First-principles data

crystal; space group; system; functional; remark; result
monoclinic InGa2As3; Cc, No. 9; positive charge carriers (holes); r2SCAN with spin–orbit coupling; The undoped crystal's own electrons and holes change the coefficient by 10 μV/K or more up to 10¹⁸ per cm³ at 900 K, and the second set's often at heavier doping and lower temperature too. Those values hang on the gap, and on giving electrons and holes the same relaxation time. r2SCAN usually makes a gap too narrow. HSE06 gives these bands a gap of 0.91 eV; "maximum S²σ/τ at room temperature for abs(S) ≥ 100 μV/K 6.0 ×10¹⁰ W/(m K² s); maximum S²σ/τ at 600 K for abs(S) ≥ 100 μV/K 26 ×10¹⁰ W/(m K² s)"
langasite-type Ca3Al3Si2TaO14; -; -; r2SCAN; -; formation energy from the elements -3.3 eV atom⁻¹
tetragonal Y2CuO2; I4/mmm, No. 139; -; LDA; -; lowest optical-branch frequency at the BZ center (negative for an imaginary mode) 76.07 1/cm
tetragonal Ba4Zr3O10; I4/mmm, No. 139; -; r2SCAN; -; "upper limit of the phonon spectrum 790 1/cm; ⟨ω_ph⟩ 268 1/cm; Debye characteristic temperature from the first moment of the phonon spectrum 515 K; largest phonon DOS gap 60 1/cm; ZPE 49.9 meV atom⁻¹; gravimetric heat capacity at constant volume (298 K) 0.364 J/(g K)"